{"compound": "Mg2GaAlIn2O8", "space_group": "Cm", "method": "LAK", "remark": "doubtful: it includes the strain energy of another functional's geometry", "energy relative to the composition-weighted average of Mg₂GaAl₃O₈ and Mg₂GaIn₃O₈ in their R3m forms [meV atom⁻¹]": 47.17}